Simulation summary

r²SCAN gives Cu2In2TeS3 (C2, #5) a cv at 298 K of 0.321 J/(g K). r2SCAN+rVV10 gives cubic BaO (100) deposited on rhombohedral NaYS2 (10-14) a work of separation W_sep of 1.14 J/m2, a shortest interatomic distance across the interface of 2.23 Å and an interface dipole potential step ΔV of -2.77 eV.